Calculated properties

formula	method	remark	result	experiment
Cu2As–Si(001) interface	r2SCAN with HSE06 band edges	this method failed its lab check	n-type Schottky barrier 0.25 eV; p-type Schottky barrier 0.87 eV	-
Im-3m Nb(110)/Ia-3 La2O3(110)	r2SCAN+rVV10 with HSE06 band edges	this method failed a lab check: a barrier's change between two metals on one substrate	n-type Schottky barrier 0.960 eV; p-type Schottky barrier 3.95 eV	-
AuGa–Si(001) interface	r2SCAN with HSE06 band edges	this method failed its lab check	n-type Schottky barrier 0.68 eV; p-type Schottky barrier 0.44 eV	-
C2/m Ni3Sn4(001)/P-4m2 InGaP2(001) [zincblende (100)]	r2SCAN+rVV10 with HSE06 band edges	this method failed a lab check: a barrier's change between two metals on one substrate	n-type Schottky barrier 0.974 eV; p-type Schottky barrier 0.807 eV	-
amorphous AlPO4 on GaN	r2SCAN with hybrid band edges	a learned potential made the glass; this method failed a lab check: barrier for electrons	conduction band offset of AlPO4 with respect to GaN 4.078 eV	-
Pd(001) on C(111) (diamond structure)	r2SCAN+rVV10 with HSE06 band edges	-	n-type Schottky barrier 3.84 eV	-
BaGe–3C-SiC(001) interface	r2SCAN with HSE06 band edges	this method failed its lab check	n-type Schottky barrier 0.20 eV; p-type Schottky barrier 2.02 eV	-
NiGe on Ge(110)	r2SCAN with HSE06 band edges	-	n-type Schottky barrier 0.57 eV; p-type Schottky barrier 0.09 eV	NiGe on Ge: Schottky barrier for electrons = 0.56 eV (n-type Ge, low-temperature diode measurements, Arrhenius thermionic emission), Schottky barrier for holes = 0.49 eV (film, 298 K, sulfur-segregated interface, approximate, I-V thermionic emission)
Pm-3m RuAl(100)/P42/mnm NiF2(100)	r2SCAN+rVV10 with HSE06 band edges	this method failed a lab check: a barrier's change between two metals on one substrate	n-type Schottky barrier 2.05 eV; p-type Schottky barrier 3.93 eV	-
HfO2(−111) (baddeleyite type)/Co(0001) interface	r2SCAN+rVV10 with HSE06 band edges	-	n-type Schottky barrier 2.06 eV	-
Cmcm ZrSi2(010)/P4/nmm LaSF(001)	r2SCAN+rVV10 with HSE06 band edges	this method failed a lab check: a barrier's change between two metals on one substrate	n-type Schottky barrier -0.19 eV; p-type Schottky barrier 2.55 eV	-
VNi2Ga–diamond(110) interface	r2SCAN with HSE06 band edges	this method failed its lab check	n-type Schottky barrier 4.22 eV; p-type Schottky barrier 1.08 eV	-
TiAl2–CdTe(001) interface	r2SCAN with HSE06 band edges	this method failed its lab check	n-type Schottky barrier 0.37 eV; p-type Schottky barrier 0.87 eV	-